scacchite (MnCl2) (space group R-3m, No. 166)
functional: PBE+U
volume of the conventional unit cell (hexagonal axes): 249.1 Å³
number of atoms in the cell: 9
volume per atom: 27.68 Å³

Ga3Te2Se (space group Cm, No. 8)
functional: PET-MAD-S 1.6+D3(BJ) (machine-learned potential)
volume of the conventional unit cell: 689.4 Å³
number of atoms in the cell: 24

Ni12AlSi3 (space group P4/mmm, No. 123)
functional: r²SCAN
volume of the conventional unit cell (Z = 1): 168.4 Å³

Hg2ZnTe3 (space group C2)
functional: PBE+D3(BJ)
volume of the conventional unit cell (Z = 2): 346.0 Å³

Ti10Ge3Si3 (space group P-62m, No. 189)
functional: r²SCAN
volume of the conventional unit cell: 250.9 Å³
number of formula units Z: 1
volume per atom: 15.68 Å³

RbV(HPO3)2 (space group Cmc21, No. 36)
functional: r2SCAN+U
volume of the conventional unit cell: 632.6 Å³
number of formula units Z: 4

LiGe2C4 (space group Amm2, No. 38)
functional: PET-OMAD-S (machine-learned potential)
remark: doubtful: it relaxed to a cell whose proportions differ from the given one's by over 8%
volume of the conventional unit cell: 162.2 Å³
number of atoms in the cell: 14
volume per atom: 11.59 Å³

CdBe4S3Se2 (space group R3m, No. 160)
functional: r2SCAN+rVV10
volume of the conventional unit cell (hexagonal axes, 30 atoms): 520.0 Å³
volume per atom: 17.33 Å³

TaWS2Se2 (space group P3m1)
functional: optB88-vdW
volume of the conventional unit cell: 124.0 Å³
number of atoms in the cell: 6

Ruddlesden-Popper Ba2SnO4 (space group I4/mmm)
functional: r²SCAN
volume of the conventional unit cell: 230.3 Å³
number of formula units Z: 2

NaAgS (space group Cmme)
functional: PBEsol+D3(BJ)
volume of the conventional unit cell (Z = 4): 265.6 Å³

RuSe2 (space group Pa-3)
functional: PET-OMAD-S (machine-learned potential)
volume of the conventional unit cell: 206.8 Å³
number of formula units Z: 4

Cs13Nb2In6As10 (space group P-1)
functional: r2SCAN+rVV10
volume of the conventional unit cell (Z = 1): 1151 Å³

MgCaGe2P4 (space group I-4, No. 82)
functional: GGA-PBEsol
volume of the conventional unit cell (Z = 2): 354.2 Å³
volume per atom: 22.14 Å³

Sc3BPb (space group Pm-3m, No. 221)
functional: LDA
volume of the conventional unit cell: 95.86 Å³
number of formula units Z: 1

MgZnHf2O6 (space group Pmc21, No. 26)
functional: GGA-PBE
volume of the conventional unit cell: 229.1 Å³
number of atoms in the cell: 20